DFT results

Compound	Symmetry	Case	Theory	Result
MnP4O11	No. 14	for T = 300 K	r2SCAN+U	lattice thermal conductivity within one 100 nm grain (b) 1.1 W/(m K)
Hf2TiPt4Sb4	I-42m	at 300 K	r2SCAN	lattice thermal conductivity within one 100 nm grain (a) 5.3 W/(m K); lattice thermal conductivity within one 100 nm grain (b) 5.3 W/(m K); lattice thermal conductivity within one 100 nm grain (c) 3.9 W/(m K)
Cu2NiO3	Pmmn	at 300 K	r2SCAN+U	lattice thermal conductivity within one 100 nm grain (a) 15 W/(m K); lattice thermal conductivity within one 100 nm grain (b) 7.7 W/(m K); lattice thermal conductivity within one 100 nm grain (c) 6.0 W/(m K)
InSeS	No. 14	for T = 300 K	r2SCAN+rVV10	lattice thermal conductivity within one 100 nm grain (a) 1.7 W/(m K); lattice thermal conductivity within one 100 nm grain (b) 1.0 W/(m K); lattice thermal conductivity within one 100 nm grain (c) 1.6 W/(m K)
Ba4CaTe5	No. 166	for T = 300 K	r2SCAN+rVV10	lattice thermal conductivity within one 100 nm grain (a) 2.9 W/(m K); lattice thermal conductivity within one 100 nm grain (b) 2.9 W/(m K); lattice thermal conductivity within one 100 nm grain (c) 2.7 W/(m K)
SrCaYRuO6	Pc	at 300 K	r2SCAN	lattice thermal conductivity within one 100 nm grain (a) 2.1 W/(m K); lattice thermal conductivity within one 100 nm grain (b) 2.1 W/(m K); lattice thermal conductivity within one 100 nm grain (c) 2.0 W/(m K)
Zn3GaRhO6	No. 160	for T = 600 K	r2SCAN	lattice thermal conductivity within one 100 nm grain (a) 12 W/(m K); lattice thermal conductivity within one 100 nm grain (b) 12 W/(m K); lattice thermal conductivity within one 100 nm grain (c) 3.2 W/(m K)
Sr2CoInO5	No. 36	for T = 300 K	r2SCAN+U	lattice thermal conductivity within one 100 nm grain (a) 3.8 W/(m K); lattice thermal conductivity within one 100 nm grain (b) 1.7 W/(m K); lattice thermal conductivity within one 100 nm grain (c) 1.7 W/(m K)
CoCrS3	No. 11	for T = 600 K	r2SCAN	lattice thermal conductivity within one 100 nm grain (a) 3.0 W/(m K); lattice thermal conductivity within one 100 nm grain (b) 7.0 W/(m K); lattice thermal conductivity within one 100 nm grain (c) 2.1 W/(m K)
AcHS	No. 194	for T = 300 K	r2SCAN	lattice thermal conductivity within one 100 nm grain (a) 5.8 W/(m K); lattice thermal conductivity within one 100 nm grain (b) 5.8 W/(m K); lattice thermal conductivity within one 100 nm grain (c) 4.1 W/(m K)
Ca2WN3	No. 2	for T = 600 K	r2SCAN	lattice thermal conductivity within one 100 nm grain (a) 1.4 W/(m K); lattice thermal conductivity within one 100 nm grain (b) 1.7 W/(m K); lattice thermal conductivity within one 100 nm grain (c) 1.6 W/(m K)
Cu2FeSnSe4	No. 121	for T = 300 K	r2SCAN	lattice thermal conductivity within one 100 nm grain (a) 3.0 W/(m K); lattice thermal conductivity within one 100 nm grain (b) 3.0 W/(m K); lattice thermal conductivity within one 100 nm grain (c) 2.5 W/(m K)